At the r2SCAN+rVV10 level, Pt₃Fr₂Te₄ (Fmmm) shows a mean Fr Bader volume of 41.7 Å³, a mean Pt Bader volume of 25.4 Å³ and a mean Te Bader volume of 36.3 Å³.